Simulation summary

NiSi2 (Fm-3m) was studied in HISS, where its volume of the unit cell (12 atoms) equals 153.0 Å³.
SrAuBi (P-6m2) was studied in hybrid DFT (HSE06), where its volume of the unit cell equals 92.41 Å³ and its number of atoms in the cell equals 3.
BaTiRuO6 (P-31c) was studied in SevenNet-0 (machine-learned potential), where its volume of the unit cell equals 273.3 Å³ and its number of atoms in the cell equals 18.
Within r2SCAN+rVV10, RbLaHgS3 (Cmcm) is found to have a volume of the unit cell (24 atoms) of 686.2 Å³ and a volume per atom of 28.59 Å³.
Al3SbTe2 (C2/m) was studied in hybrid DFT (HSE06), where its volume of the unit cell (Z = 2) equals 288.0 Å³.
Ba3Fe2IrO9 (R3m) was studied in DFT (r2SCAN), where its volume of the unit cell (hexagonal axes, 45 atoms) equals 612.4 Å³.
Within WC, ordered CdS0.5Se0.5 (R-3m) is found to have a volume of the unit cell (hexagonal axes, 12 atoms) of 251.4 Å³ and a volume per atom of 20.95 Å³.
YMoN2 (C2/m) was studied in DFT (r2SCAN), where its volume of the unit cell (Z = 4) equals 189.6 Å³.
Within DFT (r2SCAN), CaPd4As2 (P4_2/mnm) is found to have a volume of the unit cell (Z = 2) of 242.5 Å³ and a volume per atom of 17.32 Å³.
CdScTa (Fmm2) was studied in PET-OMat-S (machine-learned potential), where its volume of the unit cell equals 244.9 Å³, its number of atoms in the cell equals 12 and its volume per atom equals 20.41 Å³.
Na2MgSnSe4 (C2/c) was studied in r2SCAN+rVV10, where its volume of the unit cell equals 738.2 Å³, its number of atoms in the cell equals 32 and its volume per atom equals 23.07 Å³.
cubic TiAl3 was studied in SCAN+rVV10, where its volume of the unit cell equals 61.46 Å³ and its number of formula units Z equals 1.
Zr24GeO47 (P1) was studied in DFT (r2SCAN), where its volume of the unit cell equals 859.7 Å³, its number of atoms in the cell equals 72 and its volume per atom equals 11.94 Å³.
WSeBr (P-1) was studied in r2SCAN+rVV10, where its volume of the unit cell equals 270.8 Å³ and its number of formula units Z equals 4.
Within PET-OMAD-S (machine-learned potential), Sb2Se3 (P6_1) is found to have a volume of the unit cell (Z = 6) of 903.2 Å³ and a volume per atom of 30.11 Å³.
YLuTaNbO8 (P2) was studied in DFT-PBE, where its volume of the unit cell (Z = 1) equals 148.5 Å³.
CsPbNiF6 (P312) was studied in r2SCAN+U, where its volume of the unit cell equals 183.8 Å³, its number of atoms in the cell equals 9 and its volume per atom equals 20.42 Å³.
Within optB86b-vdW, SrIr2 (Fd-3m) is found to have a volume of the unit cell of 457.0 Å³ and a number of atoms in the cell of 24.
Within DFT (r2SCAN), Ba2Pd6BSb (R-3m) is found to have a volume of the unit cell (hexagonal axes, 30 atoms) of 618.9 Å³.
Within DFT-PBEsol, Ba2ZnNAs (P2_1/m) is found to have a volume of the unit cell (Z = 2) of 252.4 Å³ and a volume per atom of 25.24 Å³.
Within DFT (r2SCAN), Dy2PdGeO6 (P42/mnm) is found to have a volume of the unit cell of 253.6 Å³ and a number of formula units Z of 2.
Within r2SCAN+rVV10, ordered MoSe0.5Te1.5 (C2/m) is found to have a volume of the unit cell of 588.8 Å³ and a number of atoms in the cell of 24.
Rb2KPuF6 (C2/m) was studied in r2SCAN+U, where its volume of the unit cell equals 419.2 Å³ and its number of formula units Z equals 2.
Within r2SCAN+rVV10, Ba2NbAs3 (Pnma) is found to have a volume of the unit cell (Z = 4) of 755.3 Å³.
Within DFT (r2SCAN), ThIn (Pbcm) is found to have a volume of the unit cell of 708.0 Å³, a number of formula units Z of 12 and a volume per atom of 29.50 Å³.
Within DFT-PBE, CoNiAl (I4mm) is found to have a volume of the unit cell of 69.73 Å³ and a number of atoms in the cell of 6.
Within DFT-PBE, CdMgTe2 (P3m1) is found to have a volume of the unit cell of 141.8 Å³ and a number of formula units Z of 1.
Ti6IrSnO (Pmn2_1) was studied in DFT-PBEsol, where its volume of the unit cell (18 atoms) equals 266.4 Å³ and its volume per atom equals 14.80 Å³.
TaFeAl2 (P1) was studied in DFT (r2SCAN), where its volume of the unit cell (Z = 20) equals 1154 Å³.
BaCuO2 (Cmmm) was studied in r2SCAN+D3(BJ)-ATM, where its volume of the unit cell equals 119.5 Å³ and its number of formula units Z equals 2.
TmCoSi (P4/nmm) was studied in DFT (r2SCAN), where its volume of the unit cell equals 99.42 Å³ and its number of atoms in the cell equals 6.
Ta2Re (I4/mmm) was studied in DFT (r2SCAN), where its volume of the unit cell equals 100.5 Å³ and its number of atoms in the cell equals 6.